Boltzmann equation in r²SCAN, with Hg's mass set to 65.4 predicts that tetragonal CuHg2InS4 (I-4) (temperature: 300, mass of: Hg, mass: 65.4) has a r²SCAN BTE mode-averaged phonon linewidth normalized by frequency at 300 K with mass substitution on one element of 3.81 %, a share of κ_lat due to interband phonon tunnelling at 300 K (r2SCAN, Boltzmann equation, mass substitution on one element) of 6.80 %, a 4-phonon to total scattering rate ratio τ_4ph⁻¹/τ_tot⁻¹ for heat-carrying modes with one element's mass rescaled (phonon BTE, r2SCAN, 300 K) of 40.3 % and a mean free path Λ50 at which the normalized cumulative κ_lat reaches 0.5 (r²SCAN BTE, one element's mass modified, T = 300 K) of 50.7 nm.